Simulation summary

We ran r2SCAN+rVV10 shifted to the HSE06 gap on Sr6N3I2Cl in P-3m1, trigonal and found that its refractive index extrapolated to infinite wavelength is 2.17, its clamped-ion dielectric permittivity ε(∞) is 4.70, its real refractive index (589 nm) is 2.29, its long-wavelength birefringence is 0.041, its optical anisotropy Δn (589 nm) is 0.049 and its V-number is 11.
When Sr4Sn3O10 in I4/mmm is calculated with r2SCAN shifted to the HSE06 gap, the refractive index extrapolated to infinite wavelength is 1.88, the clamped-ion dielectric permittivity ε(∞) is 3.53, the real refractive index (589 nm) is 1.91, the long-wavelength birefringence is 0.012, the optical anisotropy Δn (589 nm) is 0.012 and the V-number is 38.
When AgScTe2 in P2/m, monoclinic is calculated with r2SCAN+rVV10 shifted to the HSE06 gap, the refractive index extrapolated to infinite wavelength is 3.19, the clamped-ion dielectric permittivity ε(∞) is 10.2, the real refractive index (589 nm) is 3.85, the long-wavelength birefringence is 0.041, the optical anisotropy Δn (589 nm) is 0.480 and the photon energy at which the direct absorption coefficient reaches 1 μm⁻¹ is 1.65 eV.
We ran r2SCAN+U+rVV10 shifted to the HSE06 gap on Tl3MnIn3Br8 in R-3m, rhombohedral and found that its refractive index extrapolated to infinite wavelength is 2.17, its clamped-ion dielectric permittivity ε(∞) is 4.70, its real refractive index (589 nm) is 2.33, its long-wavelength birefringence is 0.006, its optical anisotropy Δn (589 nm) is 0.010 and its photon energy at which the direct absorption coefficient reaches 1 μm⁻¹ is 2.47 eV.
We ran r2SCAN shifted to the HSE06 gap on SrCrIrO6 in P312, trigonal and found that its refractive index extrapolated to infinite wavelength is 2.86, its clamped-ion dielectric permittivity ε(∞) is 8.15, its real refractive index (589 nm) is 2.86, its long-wavelength birefringence is 1.202, its optical anisotropy Δn (589 nm) is 1.292 and its photon energy at which the direct absorption coefficient reaches 1 μm⁻¹ is 1.74 eV.
We ran r2SCAN shifted to the HSE06 gap on GaN in P4_2/mnm, tetragonal and found that its refractive index extrapolated to infinite wavelength is 2.19, its clamped-ion dielectric permittivity ε(∞) is 4.81, its real refractive index (589 nm) is 2.26, its long-wavelength birefringence is 0.002, its optical anisotropy Δn (589 nm) is 0.005 and its V-number is 22. As measured, GaN (P63mc) has an electronic permittivity of 5.3. As measured, GaN (wurtzite, P63mc) has a refractive index of 2.3 (infrared).
We ran r2SCAN+rVV10 shifted to the HSE06 gap on TlHoS2 in R-3m, rhombohedral and found that its refractive index extrapolated to infinite wavelength is 2.59, its clamped-ion dielectric permittivity ε(∞) is 6.73, its real refractive index (589 nm) is 2.77, its long-wavelength birefringence is 0.087, its optical anisotropy Δn (589 nm) is 0.108 and its photon energy at which the direct absorption coefficient reaches 1 μm⁻¹ is 3.25 eV.
When Sr4Nb2O9 in P1, triclinic is calculated with r2SCAN shifted to the HSE06 gap, the refractive index extrapolated to infinite wavelength is 2.02, the clamped-ion dielectric permittivity ε(∞) is 4.08, the real refractive index (589 nm) is 2.07, the long-wavelength birefringence is 0.049, the optical anisotropy Δn (589 nm) is 0.053 and the V-number is 28.
When MnSe5 in P2/m, monoclinic is calculated with r2SCAN+rVV10 shifted to the HSE06 gap, the refractive index extrapolated to infinite wavelength is 5.03, the clamped-ion dielectric permittivity ε(∞) is 25.3, the real refractive index (589 nm) is 5.00, the long-wavelength birefringence is 1.180, the optical anisotropy Δn (589 nm) is 0.442 and the photon energy at which the direct absorption coefficient reaches 1 μm⁻¹ is 0.81 eV.
When C4H8CuN4O8 in C2/c, monoclinic is calculated with r2SCAN+rVV10 shifted to the HSE06 gap, the refractive index extrapolated to infinite wavelength is 1.66, the clamped-ion dielectric permittivity ε(∞) is 2.76, the real refractive index (589 nm) is 1.68, the long-wavelength birefringence is 0.227, the optical anisotropy Δn (589 nm) is 0.238 and the V-number is 42.
We ran r2SCAN+rVV10 shifted to the HSE06 gap on Cs2CuI2Cl4 in I4/mmm, tetragonal and found that its refractive index extrapolated to infinite wavelength is 2.06, its clamped-ion dielectric permittivity ε(∞) is 4.26, its real refractive index (589 nm) is 2.29, its long-wavelength birefringence is 0.380, its optical anisotropy Δn (589 nm) is 0.480 and its photon energy at which the direct absorption coefficient reaches 1 μm⁻¹ is 2.23 eV.
We ran r2SCAN shifted to the HSE06 gap on MgRhF5 in C2/c, monoclinic and found that its refractive index extrapolated to infinite wavelength is 1.62, its clamped-ion dielectric permittivity ε(∞) is 2.62, its real refractive index (589 nm) is 1.65, its long-wavelength birefringence is 0.145, its optical anisotropy Δn (589 nm) is 0.187 and its V-number is 25.